DFT results

r²SCAN predicts that the (100) CuInSiTe₄ surface (space group #82) has a surface energy σ of 0.35 J m-2.
r2SCAN+rVV10 gives the (112̄0) Li₂Ta₄O₁₁ surface (space group #167) a surface energy σ of 1.27 J m-2.
PBEsol predicts that the (11-20) surface of Pt2PdNi3 (space group P3m1) (5.3 Å film) has a surface energy σ of 2.30 J m-2.
r²SCAN predicts that the (001) UWC₂ surface (space group #62) (thickness t = 16.5 Å) has a surface energy σ of 3.15 J m-2.
r2SCAN+rVV10 gives the (011) surface of AlSnF5 (space group Immm) (another cut) a surface energy σ of 0.45 J m-2.
r2SCAN+U predicts that the (021) Ba₃MnSb₂O₉ surface (space group #15) (outermost layer BaO, subsurface half a layer of Mn and Ba₂O₆) has a surface energy σ of 0.98 J m-2.
r2SCAN+rVV10 gives the (101) SnSe₂ surface (space group #122) (remark: may be polar) a surface energy σ of 0.66 J m-2.
HSE06 gives the (010) NbRh surface (space group #11) (thickness t = 13.6 Å) (remark: doubtful: it includes the strain energy of another functional's geometry) a surface energy σ of 2.54 J m-2.
r²SCAN gives the (101̄) Li₄Sn₃V₅O₁₆ surface (space group #1) (remark: may be polar) a surface energy σ of 0.63 J m-2.
r2SCAN+rVV10 predicts that the (110) zinc-blende BAs surface has a surface energy σ of 1.81 J m-2.
r²SCAN gives the (331) surface of Pb2RhTaO6 (space group Fm-3m) a surface energy σ of 1.18 J m-2.
r²SCAN gives the (101̄0) TaWN₂ surface (space group #187) a surface energy σ of 1.87 J m-2.
r²SCAN predicts that the (100) Ca₃HgO₄ surface (space group #59) has a surface energy σ of 0.62 J m-2.
r2SCAN+U+rVV10 gives the (110) schafarzikite-type NiSb₂O₄ surface a surface energy σ of 0.53 J m-2.
r²SCAN predicts that the (111̄) Cs₂BeO₂ surface (space group #14) has a surface energy σ of 0.26 J m-2.
r²SCAN gives the (101) surface of BaSO4 (space group Pnma) (ending in Ba over 2 O) a surface energy σ of 0.53 J m-2.
r²SCAN gives the (101̄1) ScTaGe surface (space group #189) (remark: perhaps lowered by a distortion) a surface energy σ of 1.91 J m-2.
r²SCAN gives the (100) Ir₄Ni surface (space group #87) (thickness t = 6.0 Å) a surface energy σ of 3.43 J m-2.
r²SCAN predicts that the (001) CrFeP surface (space group #62) (outermost layer Cr, subsurface P) has a surface energy σ of 2.26 J m-2.
LDA predicts that the (130) YGe₃ surface (space group #63) has a surface energy σ of 1.13 J m-2.
r2SCAN+rVV10 gives the (101) Ba₂HfS₄ surface (space group #139) (outermost layer half a layer of S, subsurface Ba) a surface energy σ of 0.73 J m-2.
r²SCAN predicts that the (013) ScNiCu surface (space group #74) (NSP calculation) has a surface energy σ of 1.78 J m-2.
r2SCAN+rVV10 gives the (112) Ba₄AgHgGeAs surface (space group #123) a surface energy σ of 0.65 J m-2.
r²SCAN predicts that the (101) Ag₈PbMg₁₆ZnGa₆S₃₂ surface (space group #111) (remark: may be polar) has a surface energy σ of 0.60 J m-2.